Calculated properties

PBEsol gives GaAl₃N₃Sb in Amm2 a conventional cell volume (Z = 2) of 225.1 Å³.

r2SCAN predicts that Co₅ZnAl₄ in P4/mmm has a unit cell volume (10 atoms) of 114.3 Å³.

WC predicts that hexagonal diamond Si in P63/mmc has a unit-cell volume (4 atoms) of 81.48 Å³.

r2SCAN gives Pb₃Cd₂S₃Te₂ in R3m a cell volume (hexagonal axes) of 811.4 Å³ and a number of formula units Z of 3.

PBE predicts that Sr₂CuS₃ in P6̄ has a volume of the unit cell of 188.1 Å³ and a number of formula units Z of 1.

r2SCAN+U gives Y₆TiV₅O₂₄ in I4̄m2 a unit cell volume of 969.1 Å³, a number of formula units Z of 2 and a volume per atom of 13.46 Å³.

LDA gives ordered CuIn₀.₅Ga₀.₅S₂ in I4̄ a unit cell volume of 304.8 Å³ and a number of atoms in the cell of 16.

r2SCAN gives CaNi₂As₂ in I4/mmm a unit cell volume (Z = 2) of 163.7 Å³.

r2SCANh predicts that anglesite (PbSO4) in Pnma has a unit-cell volume (24 atoms) of 318.7 Å³.

r2SCAN predicts that LiCuO2 in C2/m has a volume of the unit cell (8 atoms) of 74.40 Å³ and a volume per atom of 9.300 Å³.

r2SCAN+U gives V2(PO4)(P2O7) in P-1 a unit cell volume (Z = 2) of 394.2 Å³.

BEEF-vdW gives Ti₂BiAs₃ in Fmm2 a volume of the conventional unit cell (Z = 4) of 460.6 Å³ and a volume per atom of 19.19 Å³.

AM05 predicts that AlBPSb in P3m1 has a unit cell volume of 77.34 Å³, a number of formula units Z of 1 and a volume per atom of 19.33 Å³.

r2SCAN predicts that ScAl₄P₅ in I4̄ has a unit-cell volume (20 atoms) of 432.2 Å³ and a volume per atom of 21.61 Å³.

SCAN gives Mn₃AuN in P4̄m2 a unit cell volume of 64.26 Å³ and a number of atoms in the cell of 5.

AM05 predicts that alpha-Ta₂C in P3̄m1 has a unit cell volume (3 atoms) of 40.70 Å³.